Calculated properties

Calculations on AlB2-type CrB2 (j: 0.8, double counting: fixed, kelvin: 600) with PBEsol+DMFT at 600 K with J = 0.8 eV and a fixed double counting, paramagnetic yield a paramagnetic DMFT band gap of 0.0 eV, a DMFT mass renormalization of 4.3, a DMFT electronic specific heat coefficient per formula unit of 31.1 mJ/(mol K²), a largest long-lived local moment of the paramagnet along a single axis from dynamical mean-field theory of 1.5 Bohr magnetons and a largest single-axis instantaneous local moment from dynamical mean-field theory of 2.40 Bohr magnetons. Experimentally, CrB2 (P6/mmm) has a band gap of 0 eV (a metal, no gap) and a Sommerfeld coefficient of 13.59 mJ/(mol K²).